Computed values

We ran r²SCAN and HSE06 on La3FeGaS7 in P63 and found that its strongest infrared line is 188 cm-1, its strongest infrared line's intensity is 1427 km/mol, its total infrared intensity is 5840 km/mol and its highest polar longitudinal frequency is 392 cm-1.
We ran r²SCAN+U and HSE06 on Mn(SO2)2(AsF6)2 in Fdd2 and found that its strongest infrared line is 1326 cm-1, its strongest infrared line's intensity is 392 km/mol, its total infrared intensity is 4818 km/mol and its highest polar longitudinal frequency is 1338 cm-1.